Calculated properties

Compound	Symmetry	Functional	Result
triclinic C10H18O10Sr	P-1, no. 2	r2SCAN+rVV10	formation energy relative to the convex hull 88 meV per atom; cohesive energy of the solid 4.68 eV atom⁻¹; density 1.84 g/cc
Na2LiMoCl6	R3	r2SCAN+U	formation energy relative to the convex hull 19 meV per atom; density 2.63 g/cc